- CoFe7N2 (space group Fm-3m, cubic): DFT (r2SCAN) net magnetic moment μ 2.1 Bohr magnetons per atom
- Tl2SiS3 (space group P-1, triclinic): r2SCAN+rVV10 net magnetic moment μ 0.0 Bohr magnetons per atom
- FeBi3O7 (space group P2_1, monoclinic): r2SCAN+U √⟨u²⟩ per Cartesian component for Bi at 0 K 0.031 Å, √⟨u²⟩ per Cartesian component for Fe at 0 K 0.041 Å, √⟨u²⟩ per Cartesian component for O at 0 K 0.061 Å
- C5H4O2 (space group Pna2_1, orthorhombic): r2SCAN+rVV10 b-axis electron effective mass 1.6 m₀, electron mass parallel to the a-axis 2.3 m₀, electron m* (∥ c) 9.1 m₀
- SnFeF6 (space group C2/m, monoclinic): r2SCAN+U maximum spin moment within an atomic sphere 3.47 Bohr magnetons
- HfAu2 (space group I4/mmm): DFT (r2SCAN) √⟨u²⟩ per Cartesian component for Hf at 298 K 0.085 Å, √⟨u²⟩ per Cartesian component for Au at 298 K 0.093 Å
- OsPt15Se16 (space group Fmm2, orthorhombic): DFT (r2SCAN) formation enthalpy -0.3 eV/atom
- SbSe (space group Imm2, orthorhombic), ε_biax = -4.5% in the (010) plane: HSE06+D3(BJ) (remark: doubtful: the k-mesh, or the interpolation on it, may be too coarse) electronic density of states near the Fermi level (within about 0.2 eV) 0.045 states/eV per atom
- barbosalite (Fe3P2O10H2): r2SCAN+U net magnetic moment μ 0.0 Bohr magnetons per atom
- I-42d CdGeAs2(100) on F-43m InP(100), fit 2: r2SCAN+rVV10 with HSE06 band edges (remark: not checked against measurements) E_v(CdGeAs2) - E_v(InP) 0.53 eV, E_c(CdGeAs2) - E_c(InP) -0.40 eV
- PtBa2O4 (space group Cmmm, orthorhombic): DFT-PBEsol (remark: without LO-TO splitting) top zone-centre optical mode 519 cm-1
- MoB6O12 (space group R-3), face: (0 2 1): DFT (r2SCAN) (021) surface energy (lowest-energy termination) 0.30 J/m^2
- NaLiTa2S4 (space group P-3m1), -1% biaxial strain in the (0001) plane: LDA+SOC average volume per atom 16 Å^3/atom
- In2KRbBr4 (space group P2/m, monoclinic): r2SCAN+rVV10 formation enthalpy -1.3 eV/atom
- GaNbIr2 (space group P4/mmm, tetragonal): DFT (r2SCAN) interband ε_2 at 3 eV 19, interband ε_2 at 5 eV 12
- MgRbAsS3 (space group P2_1/m, monoclinic): r2SCAN+rVV10 occupation n_4p per Rb atom 6.0, occupied Rb 4p band center relative to the valence band maximum -10.30 eV, occupation n_4s per As atom 1.9, occupied As 4s band center relative to the valence band maximum -9.59 eV, occupation n_4p per As atom 2.6, occupation n_3p per S atom 4.9